| crystal | space group | theory | electron Frohlich coupling | electron polaron binding [meV] | electron polaron mass [m_e] | hole Frohlich coupling | hole polaron binding [meV] | hole polaron mass [m_e] |
|---|---|---|---|---|---|---|---|---|
| alpha-PtO2 | P63mc | r2SCAN+rVV10 and r2SCAN | 0.372 | 29 | 1.0 | 0.762 | 61 | 4.5 |